DFT results

F6FeMn in P-3 / HSE06 hybrid DFT / formation energy: -2.70 eV per atom
BCo in Cmcm / DFT (PBEsol) / formation energy: -0.46 eV per atom
AuGa2 in Fm-3m / rev-vdW-DF2 / formation energy: -0.22 eV per atom
C12H12BIN8Pb in P-1 / r2SCAN+rVV10 / formation energy: -0.12 eV per atom
C2Ge3Si in Cm / PET-OMat-S (machine-learned potential) / formation energy: 0.43 eV per atom
NbW2Ge2Si4 in Fmm2 / r2SCAN meta-GGA / formation energy: -0.21 eV per atom
TeAsBr in P3m1 / rVV10 / formation energy: -0.39 eV per atom
C4Nb2TiW in R3m / r2SCAN meta-GGA / formation energy: -0.60 eV per atom
BaP3 in C2/m / r2SCAN meta-GGA / formation energy: -0.80 eV per atom
Fe4Ge2Si2Ti3 in Immm / r2SCAN meta-GGA / formation energy: -0.45 eV per atom
Al3GaN3P in Amm2 / HSE06 hybrid DFT / formation energy: -0.87 eV per atom
FLaPRh in P4/nmm / r2SCAN+SOC (remark: doubtful: it includes the strain energy of another functional's geometry) / formation energy: -2.36 eV per atom